We ran DFT-r2SCAN on RbKCl2F8 (space group I-4) and found that its cell volume V is 393.1 Å³ and its number of formula units Z is 2. We ran DFT-HSE06 on NaMo$_2$O$_4$ (space group P-1) and found that its cell volume V (14 atoms) is 170.9 Å³ and its volume per atom is 12.21 Å³. When Ni$_5$As$_5$Te$_3$ (space group C2/m) is calculated with DFT-r2SCAN, the cell volume V is 1048 Å³ and the number of atoms in the cell is 52. When LiSrNi4P4 (space group P4/mmm) is calculated with DFT-r2SCAN, the cell volume V is 147.8 Å³, the number of atoms in the cell is 10 and the volume per atom is 14.78 Å³. We ran DFT-PBE on AlB2-type TiB$_2$ (space group P6/mmm) and found that its cell volume V is 25.69 Å³ and its number of atoms in the cell is 3. We ran RPBE on Heusler CuAuZn2 (space group Fm-3m) and found that its cell volume V is 242.2 Å³ and its number of atoms in the cell is 16. When FeCoB (space group Fmmm) is calculated with DFT-PBE, the cell volume V (24 atoms) is 212.2 Å³ and the volume per atom is 8.840 Å³. We ran SevenNet-0 (machine-learned potential) on NiTa2O6 (space group Cmmm) (remark: not the ground state) and found that its cell volume V is 422.1 Å³ and its number of formula units Z is 4. We ran DFT-PBEsol on GeO$_2$ (space group Ima2) and found that its cell volume V (Z = 8) is 461.0 Å³. We ran DFT-r2SCAN on AgNb$_2$O$_6$ (space group I222) and found that its cell volume V (36 atoms) is 459.0 Å³ and its volume per atom is 12.75 Å³. We ran SCAN on Na$_2$AlI$_3$ (space group Immm) and found that its cell volume V is 414.8 Å³ and its number of formula units Z is 2. When HfZnGa$_2$ (space group P4/mmm) is calculated with DFT-PBEsol, the cell volume V is 64.22 Å³ and the number of formula units Z is 1. When Nb$_9$TeSe$_5$ (space group Fmm2) is calculated with rev-vdW-DF2, the cell volume V (60 atoms) is 1198 Å³. When MgLiAgTiSe$_4$ (space group I-4) is calculated with PET-MAD-S 1.6 (machine-learned potential), the cell volume V (16 atoms) is 406.2 Å³ and the volume per atom is 25.39 Å³. When KEuGeS$_4$ (space group P2$_1$) is calculated with optB86b-vdW, the cell volume V is 353.2 Å³, the number of formula units Z is 2 and the volume per atom is 25.23 Å³. We ran r²SCAN+D3(BJ) on NbSn$_2$S$_4$Se$_2$ (space group C2/m) and found that its cell volume V is 421.5 Å³ and its number of formula units Z is 2. We ran OFR2 on Pd$_4$GaSn (space group Pmn2$_1$) and found that its cell volume V (12 atoms) is 186.1 Å³. When wurtzite CdS is calculated with RPBE+D3, the cell volume V is 102.5 Å³ and the number of atoms in the cell is 4. When Ta$_4$MoC$_5$ (space group R-3m) is calculated with DFT-r2SCAN, the cell volume V (hexagonal axes, Z = 3) is 330.1 Å³. We ran GFN1-xTB (tight binding) on ZrTiV$_4$N$_2$ (space group Imma) and found that its cell volume V is 361.5 Å³ and its number of formula units Z is 4. We ran rev-vdW-DF2 on MoSI (space group F-43m) and found that its cell volume V (Z = 16) is 1113 Å³. When Ga$_2$Al$_3$Se$_8$ (space group C2/m) is calculated with DFT-HSE06, the cell volume V is 569.5 Å³, the number of atoms in the cell is 26 and the volume per atom is 21.90 Å³. We ran DFT-r2SCAN on SrNiP (space group P6$_3$/mmc) and found that its cell volume V is 119.0 Å³ and its number of atoms in the cell is 6. We ran DFT-r2SCAN on ScRh$_2$B$_2$ (space group I4/mmm) and found that its cell volume V is 119.4 Å³, its number of formula units Z is 2 and its volume per atom is 11.94 Å³.